compound; symmetry; theory; mean Bader basin volume (Tl) [Å³]; mean Bader basin volume (Sr) [Å³]; mean Bader basin volume (Br) [Å³]; mean Bader basin volume (Cl) [Å³]
TlSrBr₂Cl; Cmcm, no. 63; r²SCAN+rVV10; 31.3; 19.1; 40.1; 34.9